First-principles data

Crystal; Space group; Functional; Result
Cu2Rh5Mn; I4/mmm, No. 139; MACE-MPA-0 (machine-learned potential); volume 13.6 Å^3/atom
interface between TaSi2 and Si(111), with interfacial Ti; -; r²SCAN; interfacial energy 1.27 J/m2
GaInTi4C2; P-6m2, No. 187; r²SCAN; "mean net atomic charge of Ti from Bader analysis 1.50 e; mean net atomic charge of In from Bader analysis -0.83 e; mean net atomic charge of Ga from Bader analysis -0.96 e; mean net atomic charge of C from Bader analysis -2.11 e"
C6H16N4O6; P2_1/c, No. 14; r²SCAN+rVV10; "minimum hydrogen–nitrogen bond distance d_min 1.04 Å; minimum carbon–hydrogen bond distance d_min 1.09 Å; minimum oxygen–nitrogen bond distance d_min 1.24 Å"